Computed values

According to r2SCAN, rhombohedral CrZn16Zr2 (R3m, #160) has a net magnetic moment μ of 0.23 μ_B/atom.

At the r2SCAN level, cubic Co3Mo3N (Fd-3m, #227) shows a net magnetic moment μ of 0.86 μ_B/atom.

At the r2SCAN level, La3Fe2Ga3 (C2/m) shows a net magnetic moment μ of 0.44 μ_B/atom.

At the r2SCAN level, CoRh5 (P4/mmm) shows a net magnetic moment μ of 0.00 μ_B/atom.

At the HSE06 level, rhombohedral CaF6Mn (R-3m, #166) shows a net magnetic moment μ of 0.38 μ_B/atom.

At the r2SCAN+U level, U5O12Cl (Pmma) shows a net magnetic moment μ of 0.00 μ_B/atom.

According to r2SCAN, Hf6Fe5Cu (Immm) has a net magnetic moment μ of 0.00 μ_B/atom.

At the r2SCAN+U level, NaNpWO4(SO4) (C2) shows a net magnetic moment μ of 0.33 μ_B/atom.

At the PBEsol+SOC level, FeIr2 (P-3m1) (spins up-up-down) shows a net magnetic moment μ of 0.17 μ_B/atom.

According to optB86b-vdW, RuPoSe (Pca21) has a net magnetic moment μ of 0.00 μ_B/atom.

According to r2SCAN, orthorhombic AlGe5Hf3 (Amm2, #38) has a net magnetic moment μ of 0.00 μ_B/atom.

According to r2SCAN, trigonal CrO6TeTl (P-31c, #163) has a net magnetic moment μ of 0.00 μ_B/atom.